Simulation summary

crystal & space group & case & method & remark & result \\
\hline
Na$_{3}$LiCoTeO$_{6}$ & #5 & - & HSE06 & - & sizes of the largest moments within atomic spheres (Co) 2.64 μB \\
GaN & - & complex of the Ga self-interstitial and a Cd dopant on a Ga site & HSE06 & - & metastable transition level above valence band (+2/+1) 2.85 eV; metastable transition level below conduction band (+2/+1) 0.35 eV; metastable transition level above valence band (+1/0) 2.61 eV; metastable transition level below conduction band (+1/0) 0.59 eV \\
Ti$_{4}$Ta$_{2}$C$_{5}$ & #12 & - & r2SCAN & - & colour CIELAB (L*) 75; colour CIELAB (a*) 1; colour CIELAB (b*) 5; colour CIELAB (C*) 5 \\
TlAgTeO3 & Iba2 & - & HSE06 & - & electronic permittivity 5.04; refractive index 2.24; birefringence 0.040; reflectance below the gap 0.147; electronic polarisability 14.3 Å³ per formula unit \\
CaAg$_{3}$Al & #194 & - & r2SCAN & - & mean Bader charge (Ca) 1.45 e; mean Bader charge (Ag) -0.90 e; mean Bader charge (Al) 1.26 e \\
CdGaAsS & #160 & Mg dopant on a Ga site, in the growth that favours it most & r²SCAN with HSE06 band edges & - & formation energy with Fermi level at valence band top (charge 0) 1.83 eV; formation energy with Fermi level at valence band top (charge -1) 1.87 eV \\
ordered In$_{0.875}$Al$_{0.125}$P & #216 & - & r²SCAN+rVV10 & without LO-TO splitting & highest zone-center phonon frequency 383 cm-1 \\
Ba$_{2}$GeSb$_{4}$S$_{10}$ & #135 & (101) surface plane, terminated by S over half a plane of Ba, half a plane of S, half a plane of Ba, SbS, Sb and SbS, from the bulk band edges & r²SCAN+rVV10 & - & surface ionization energy 4.79 eV \\
Ag2HgSnSe2S2 & C2 & electrons & r²SCAN + SOC & The undoped crystal's own electrons and holes change the coefficient by 10 μV/K or more up to 10¹⁸ per cm³ at 600 K and up to 10¹⁹ at 900 K, and the second set's often at heavier doping and lower temperature too. Those values hang on the gap, and on giving electrons and holes the same relaxation time. r2SCAN usually makes a gap too narrow. HSE06 gives these bands a gap of 0.74 eV & highest power factor over relaxation time (with a coefficient of at least 100 microvolt per K, 900 K) 5.4 ×10¹⁰ W/(m K² s) \\
PbCdSn$_{2}$Te$_{4}$ & #10 & - & MACE-MPA-0 (machine-learned potential) & - & formation energy -0.34 eV/atom \\
Sn$_{3}$NO$_{4}$F$_{3}$ & #146 & at 5 GPa & HSE06 & doubtful: two programs disagree under PBEsol & theoretical smallest direct gap 2.486 eV \\
MnV(PO4)2F2 & P-1 & at 300 K & r²SCAN+U & - & median speed (heat carriers along the worst direction) 1.9 km/s; median lifetime (heat carriers along the worst direction) 6.2 ps \\